Calculated properties

[r²SCAN] Ti16SiC8As7 (P-6m2): cell volume V (32 atoms) = 422.7 Å³
[GGA-PBEsol] Sr2AsBr (R-3m): cell volume V (hexagonal axes) = 384.7 Å³, number of atoms in the cell = 12, volume per atom = 32.06 Å³
[GGA-PBEsol] PdAuSn6 (R-3): cell volume V (hexagonal axes) = 581.1 Å³, number of atoms in the cell = 24, volume per atom = 24.21 Å³
[SevenNet-0 (machine-learned potential)] BaSrPb2O6 (Cmmm): cell volume V = 320.0 Å³, number of formula units Z = 2
[r²SCAN+rVV10] LiIn3Sb2Te2 (P-4m2): cell volume V (Z = 1) = 268.9 Å³
[r²SCAN+D3(BJ)-ATM] YRh2Zn2 (P4/mbm): cell volume V (Z = 2) = 158.4 Å³
[rev-vdW-DF2] InBN2 (P-62m): cell volume V (Z = 3) = 149.1 Å³
[r²SCAN] NbIrAgAl (F-43m): cell volume V = 254.5 Å³, number of formula units Z = 4, volume per atom = 15.91 Å³
[r²SCAN] Ti9Si12Se2S (I-4m2): cell volume V (96 atoms) = 1439 Å³
[r²SCAN] Hf4SnC2As (P-6m2): cell volume V (8 atoms) = 132.3 Å³
[r²SCAN] K2LiCuF6 (Fm-3m): cell volume V (40 atoms) = 492.8 Å³
[r²SCAN] TiNb3W2Al2 (I4mm): cell volume V = 266.8 Å³, number of formula units Z = 2, volume per atom = 16.67 Å³